Computed values

Formula & Space group & Method & Remark & Energy per atom referenced to the Imm2 atomic arrangement [meV atom⁻¹] \\
\hline
BiMg2KRbSb & #39 & r2SCAN & doubtful: it includes the strain energy of another functional's geometry & -0.151 \\